Q: What does GW (G0W0@PBE) give for BeTe (F-43m) (-2% uniaxial strain along [111])?
A: The calculated E_gap is 2.56 eV.
In the lab, unstrained BeTe (F-43m) shows a band gap of 2.8 eV (indirect).